First-principles data

## Fm-3m Pt(111) on P-3m1 ZrSe2(0001)
r²SCAN+rVV10 results
shortest nearest-neighbor distance across the interface: 2.43 Å
interface dipole potential step ΔV: 0.552 eV

## Ag(110) (Fm-3m)/Ca3SnO(110) (Pm-3m)
r²SCAN+rVV10 results
shortest nearest-neighbor distance across the interface: 2.70 Å
interface dipole potential step ΔV: 1.92 eV

## Pm-3n Mo3Ga(110) on F-43m ZnSe(110)
r²SCAN+rVV10 results
shortest nearest-neighbor distance across the interface: 2.52 Å
interface dipole potential step ΔV: -0.65 eV

## Co2MnSi(111) (Fm-3m)/Rb2Te(111) (Fm-3m)
r²SCAN+rVV10 results
shortest nearest-neighbor distance across the interface: 2.68 Å

## NbN(10-11) (P-6m2)/Sr2Sn(001) (Pnma)
r²SCAN+rVV10 results
shortest nearest-neighbor distance across the interface: 2.74 Å
interface dipole potential step ΔV: 1.08 eV

## Sn(110) (I41/amd)/SrZnF4(101) (I41/a)
r²SCAN+rVV10 results
shortest nearest-neighbor distance across the interface: 2.10 Å
interface dipole potential step ΔV: -0.36 eV

## Fm-3m Cu(111) on P42/mnm MgF2(110)
r²SCAN+rVV10 results
shortest nearest-neighbor distance across the interface: 2.11 Å
interface dipole potential step ΔV: 0.25 eV

## TbHg(100) (Pm-3m)/LiCl(100) (Fm-3m)
r²SCAN+rVV10 results
shortest nearest-neighbor distance across the interface: 2.81 Å
interface dipole potential step ΔV: 1.13 eV

## NiAl(111) (Pm-3m)/Ge(111) (Fd-3m), fit 2
r²SCAN+rVV10 results
shortest nearest-neighbor distance across the interface: 2.32 Å
interface dipole potential step ΔV: 0.176 eV

## Ir(111) (Fm-3m)/LiH(100) (Fm-3m)
r²SCAN+rVV10 results
shortest nearest-neighbor distance across the interface: 1.67 Å
interface dipole potential step ΔV: 3.95 eV

## I41/amd Zr9S2(001) on P-3m1 ZrSe2(0001)
r²SCAN+rVV10 results
shortest nearest-neighbor distance across the interface: 2.59 Å
interface dipole potential step ΔV: -1.59 eV

## Pd7Se4(110) (P21212)/ZnO(10-10) (P63mc)
r²SCAN+rVV10 results
shortest nearest-neighbor distance across the interface: 2.15 Å

## BiSe2(100) (C2/m)/CsF(100) (Fm-3m)
r²SCAN+rVV10 results
shortest nearest-neighbor distance across the interface: 2.31 Å

## Hf5Si3(10-10) (P63/mcm)/NaCl(110) (Fm-3m)
r²SCAN+rVV10 results
shortest nearest-neighbor distance across the interface: 2.62 Å
interface dipole potential step ΔV: 1.56 eV

## Hf5Al3N(10-10) (P63/mcm)/Cu2SnS3(010) (Cc)
r²SCAN+rVV10 results
shortest nearest-neighbor distance across the interface: 2.25 Å
interface dipole potential step ΔV: -0.19 eV

## Pd16S7(110) (I-43m)/ThSe2(100) (Pnma)
r²SCAN+rVV10 results
shortest nearest-neighbor distance across the interface: 2.36 Å

## Fm-3m Al(111) on F-43m GaP(111)B, fit 2
r²SCAN+rVV10 results
shortest nearest-neighbor distance across the interface: 2.45 Å
interface dipole potential step ΔV: -0.281 eV

## HfB12(100) (Fm-3m)/AlGaN2(100) (Pmc21) [wurtzite (11-20)]
r²SCAN+rVV10 results
shortest nearest-neighbor distance across the interface: 1.51 Å
interface dipole potential step ΔV: 0.31 eV

## Pnma Cr3C(001) on I41/amd CaCrO4(110)
r²SCAN+rVV10 results
shortest nearest-neighbor distance across the interface: 1.79 Å
interface dipole potential step ΔV: -0.84 eV

## YSi2(10-11) (P6/mmm)/4H SiC(11-20)
r²SCAN+rVV10 results
shortest nearest-neighbor distance across the interface: 1.89 Å
interface dipole potential step ΔV: -0.82 eV

## Pnnm CuSe2(101) on P4mm BaTiO3(100)
r²SCAN+rVV10 results
shortest nearest-neighbor distance across the interface: 2.73 Å
interface dipole potential step ΔV: -0.21 eV

## Ag(110) (Fm-3m)/AgSbF6(110) (Ia-3)
r²SCAN+rVV10 results
shortest nearest-neighbor distance across the interface: 2.37 Å
interface dipole potential step ΔV: -2.89 eV

## AuSn(10-11) (P63/mmc)/Cu2CdSiTe4(001) (I-42m)
r²SCAN+rVV10 results
shortest nearest-neighbor distance across the interface: 2.62 Å

## ThTe(110) (Pm-3m)/LaYO3(110) (Pnma)
r²SCAN+rVV10 results
shortest nearest-neighbor distance across the interface: 2.22 Å
interface dipole potential step ΔV: 1.97 eV

## PtGeSe(010) (Pca21)/SiC(100) (F-43m)
r²SCAN+rVV10 results
shortest nearest-neighbor distance across the interface: 2.06 Å
interface dipole potential step ΔV: -0.92 eV

## Ag3Sn(001) (Pmmn)/AgCu2PS4(110) (Pmn21)
r²SCAN+rVV10 results
shortest nearest-neighbor distance across the interface: 2.69 Å
interface dipole potential step ΔV: -0.24 eV

## I41md TaAs(103) on R-3c InF3(10-14)
r²SCAN+rVV10 results
shortest nearest-neighbor distance across the interface: 1.92 Å
interface dipole potential step ΔV: -0.86 eV

## Ir2P(110) (Fm-3m)/SnO2(110) (P42/mnm)
r²SCAN+rVV10 results
shortest nearest-neighbor distance across the interface: 1.74 Å
interface dipole potential step ΔV: -1.10 eV

## TaB2(0001) (P6/mmm)/ZnSnF6(01-12) (R-3)
r²SCAN+rVV10 results
shortest nearest-neighbor distance across the interface: 2.00 Å
interface dipole potential step ΔV: -0.92 eV

## YSi2(10-10) (P6/mmm)/PbCl2(100) (Pnma)
r²SCAN+rVV10 results
shortest nearest-neighbor distance across the interface: 2.79 Å
interface dipole potential step ΔV: -0.20 eV

## InBi(001) (P4/nmm)/Ge4As2Te7(0001) (R-3m)
r²SCAN+rVV10 results
shortest nearest-neighbor distance across the interface: 3.44 Å
interface dipole potential step ΔV: -0.01 eV

## Fd-3m LaNi2(111) on Pm-3m LaPd3(111)
r²SCAN+rVV10 results
shortest nearest-neighbor distance across the interface: 2.72 Å